Simulation summary

crystal  space group  functional  remark  direction-averaged hole mass mh (harmonic mean) [mₑ]
triclinic TiAg4GeS6  No. 1  LDA  doubtful  2.256
CuGeF6  P-1  r2SCAN+rVV10  doubtful  5.625